Computed values

At the r2SCAN level, Ba2Y3Sn4 (P21/c) shows a hull distance of 3 meV per atom, an atomisation energy per atom of 4.14 eV atom⁻¹, a Fermi-level density of states of 0.21 per eV per atom, an unrenormalized Sommerfeld coefficient γ_0 of 4.41 mJ/(mol K²), a crystallographic density D_x of 5.73 g/cm³ and a ΔH_f (incl. SOC) of -0.864 eV atom⁻¹.
According to r2SCAN, HfIr₂Si₂ (hafnium iridium silicide) (I4/mmm) has a hull distance of 82 meV per atom, an atomisation energy per atom of 6.90 eV atom⁻¹, a Fermi-level density of states of 0.29 per eV per atom, an unrenormalized Sommerfeld coefficient γ_0 of 3.45 mJ/(mol K²), a crystallographic density D_x of 13.43 g/cm³ and a ΔH_f (incl. SOC) of -0.887 eV atom⁻¹.
According to r2SCAN+U, FrFe2F6 (I41/amd) has a hull distance of 14 meV per atom, a Fermi-level density of states of 0.35 per eV per atom, an unrenormalized Sommerfeld coefficient γ_0 of 7.47 mJ/(mol K²), a crystallographic density D_x of 5.08 g/cm³ and a ΔH_f (incl. SOC) of -2.737 eV atom⁻¹.
According to r2SCAN+rVV10, Ca₂IrSi (calcium iridium silicide) (R3m) has a hull distance of 61 meV per atom, an atomisation energy per atom of 4.85 eV atom⁻¹, a Fermi-level density of states of 0.75 per eV per atom, an unrenormalized Sommerfeld coefficient γ_0 of 7.04 mJ/(mol K²), a crystallographic density D_x of 4.54 g/cm³ and a ΔH_f (incl. SOC) of -0.632 eV atom⁻¹.
According to r2SCAN, the Fe-Hf-Al compound Fe₂HfAl (P4/mmm) has a hull distance of 152 meV per atom, an atomisation energy per atom of 5.00 eV atom⁻¹, a Fermi-level density of states of 0.76 per eV per atom, an unrenormalized Sommerfeld coefficient γ_0 of 7.16 mJ/(mol K²), a crystallographic density D_x of 9.18 g/cm³ and a ΔH_f (incl. SOC) of -0.181 eV atom⁻¹.
At the r2SCAN level, the Mg-Zn-Ga compound MgZn₃Ga (P2₁/m) shows a hull distance of 77 meV per atom, an atomisation energy per atom of 1.82 eV atom⁻¹, a Fermi-level density of states of 0.21 per eV per atom, an unrenormalized Sommerfeld coefficient γ_0 of 2.45 mJ/(mol K²) and a crystallographic density D_x of 5.78 g/cm³.
At the r2SCAN level, TaNbPt2 (Cmmm) shows a hull distance of 8 meV per atom, an atomisation energy per atom of 7.14 eV atom⁻¹, a Fermi-level density of states of 0.54 per eV per atom, an unrenormalized Sommerfeld coefficient γ_0 of 5.04 mJ/(mol K²), a crystallographic density D_x of 17.08 g/cm³ and a ΔH_f (incl. SOC) of -0.699 eV atom⁻¹.
According to r2SCAN, the Ag-Ga-Al compound AgGa₃Al₂ (C2/m) has a hull distance of 108 meV per atom, an atomisation energy per atom of 3.00 eV atom⁻¹, a Fermi-level density of states of 0.35 per eV per atom, an unrenormalized Sommerfeld coefficient γ_0 of 4.98 mJ/(mol K²) and a crystallographic density D_x of 5.89 g/cm³.